First-principles data

Calculations on B1 LaTe with r²SCAN yield a conventional cell volume of 273.5 Å³ and a number of formula units Z of 4.
With r2SCAN+SOC, we obtain for Ga<sub>4</sub>AlAs<sub>3</sub>Sb<sub>2</sub> [R3m, no. 160] a conventional cell volume (hexagonal axes, 30 atoms) of 755.4 Å³.